P-3m1 Ni2In3(01-11) on P41212 TeO2(101)
functional: r²SCAN+rVV10
minimum interfacial distance: 2.04 Å
interfacial dipole: -0.633 eV

Fe₃PaO₈ (Cm, No. 8)
functional: r²SCAN+U
modulus of elasticity in shear: 65 GPa
Young's modulus (Y): 172 GPa

CaAgBi (P6₃mc, No. 186)
functional: r²SCAN+rVV10
remark: may be too low, without LO-TO splitting
phonon cutoff frequency: 208 cm^-1

NiAu₂ScO₆ (C2/c, No. 15)
functional: r²SCAN+U
density of states at the Fermi level with spin-orbit coupling: 0.29 per eV per atom